Calculated properties

stannite-type Cu₂CdSnTe₄, Mg_Cu center
functional: r2SCAN+rVV10 with HSE06 band edges
(0/+) thermodynamic transition level above the valence band edge: 0.69 eV
(0/+) thermodynamic transition level below the conduction band edge: 0.02 eV

ScSiTe₃ (P3̄1m), F_Te center
functional: r2SCAN+rVV10 with HSE06 band edges
(-/+) thermodynamic transition level above the valence band edge: 0.96 eV
(-/+) thermodynamic transition level below the conduction band edge: 0.28 eV